With r2SCAN, quasi-harmonic to first order, we obtain for RhTeBr (space group Pnma) a mean linear thermal expansion at 300 K by r2SCAN of 15.6 10⁻⁶/K, a mean Grüneisen parameter at 300 K by r2SCAN of 1.28, a thermal pressure coefficient at 300 K by r2SCAN of 2.04 MPa/K, a thermal expansion along a at 300 K by r2SCAN of 40.5 10⁻⁶/K, a thermal expansion along b at 300 K by r2SCAN of -0.7 10⁻⁶/K and a thermal expansion along c at 300 K by r2SCAN of 6.9 10⁻⁶/K.

Calculations on CsKMg2F6 (space group Pm-3m) with r2SCAN, quasi-harmonic to first order yield a mean linear thermal expansion at 300 K by r2SCAN of 20.1 10⁻⁶/K, a mean Grüneisen parameter at 300 K by r2SCAN of 1.63 and a thermal pressure coefficient at 300 K by r2SCAN of 4.30 MPa/K.

Calculations on LaCo4B4 (space group P42/n) with r2SCAN, quasi-harmonic to first order yield a mean linear thermal expansion at 300 K by r2SCAN of 7.3 10⁻⁶/K, a mean linear thermal expansion from 300 to 1000 K by r2SCAN of 8.8 10⁻⁶/K, a mean Grüneisen parameter at 300 K by r2SCAN of 1.49 and a thermal pressure coefficient at 300 K by r2SCAN of 4.56 MPa/K.

Calculations on Li5NdB16O28 (space group P1) with r2SCAN, quasi-harmonic to first order yield a mean linear thermal expansion at 300 K by r2SCAN of 5.0 10⁻⁶/K, a mean linear thermal expansion from 300 to 1000 K by r2SCAN of 7.0 10⁻⁶/K, a mean Grüneisen parameter at 300 K by r2SCAN of 0.33 and a thermal pressure coefficient at 300 K by r2SCAN of 0.73 MPa/K.

Calculations on Li2HF (space group R-3m) with r2SCAN, quasi-harmonic to first order yield a mean linear thermal expansion at 300 K by r2SCAN of 37.3 10⁻⁶/K, a mean Grüneisen parameter at 300 K by r2SCAN of 1.54 and a thermal pressure coefficient at 300 K by r2SCAN of 5.22 MPa/K.

With r2SCAN, quasi-harmonic to first order, we obtain for Ni3InN (space group Pm-3m) a mean linear thermal expansion at 300 K by r2SCAN of 11.3 10⁻⁶/K, a mean linear thermal expansion from 300 to 1000 K by r2SCAN of 12.5 10⁻⁶/K and a mean Grüneisen parameter at 300 K by r2SCAN of 2.06.